Simulation summary

Calculations on B8 O1 (C2/m) with DFT-r2SCAN yield an average electron effective mass of 0.64 m_0. With PBEsol+DMFT at 600 K with a fixed double counting, we obtain for C1 Ge1 Mn3 (R-3m) (double counting: fixed, bands: pbesol, kelvin: 600) a magnetic-ion share of the DMFT DOS at the gap edge where that share is smaller (0 if gapless or if a wide band sets the gap) of 0.00 % and an average long-lived magnetic moment of the Mn atoms from DMFT of 1.23 μ_B.